Calculated properties

formula	space group	theory	result
monoclinic Bi2CuNbO6	P2_1/c, #14	r²SCAN shifted to the HSE06 gap	refractive index at 589 nm at 15° to the c axis 2.63; n (E ∥ b, λ = 589 nm) 2.64; refractive index at 589 nm in a direction 44° from the a axis 2.75
monoclinic RhSeF	C2/m, #12	r²SCAN+rVV10 shifted to the HSE06 gap	refractive index at 589 nm in a direction 61° from the a axis 2.81; n (E ∥ b, λ = 589 nm) 3.48; refractive index at 589 nm at 26° to the c axis 3.78